Simulation summary

| Compound | Symmetry | Functional | Result |
|---|---|---|---|
| ZrVC2 | P4/mmm | PBE | cell volume V 44.48 Å³; number of atoms in the cell 4; volume per atom 11.12 Å³ |
| Zr2TiPd2Si3 | Cmc21, no. 36 | PBEsol | volume of the unit cell (32 atoms) 509.5 Å³; volume per atom 15.92 Å³ |